Calculated properties

Cd5Ga3 (space group R-3m)
functional: PBEsol
volume of the conventional unit cell (hexagonal axes): 476.0 Å³
number of formula units Z: 3
volume per atom: 19.83 Å³

ZrTi2O (space group Cmmm)
functional: HSE06
volume of the conventional unit cell (Z = 2): 117.1 Å³
volume per atom: 14.64 Å³

LiCa2GaO4 (space group P4/mmm)
functional: PW91
volume of the conventional unit cell (8 atoms): 99.07 Å³

HfTiZr2O2 (space group P1)
functional: r2SCAN
volume of the conventional unit cell: 179.1 Å³
number of atoms in the cell: 12

LuTaSe4 (space group C2/c)
functional: PBEsol
volume of the conventional unit cell: 558.9 Å³
number of formula units Z: 4

AuZn (space group R-3m)
functional: PBEsol
volume of the conventional unit cell (hexagonal axes): 93.63 Å³
number of formula units Z: 3

RuCu2Al4 (space group I4/mmm)
functional: LDA
volume of the conventional unit cell: 197.0 Å³
number of formula units Z: 2

Al2Ge2O7 (space group C2/m)
functional: LDA
volume of the conventional unit cell (Z = 2): 228.4 Å³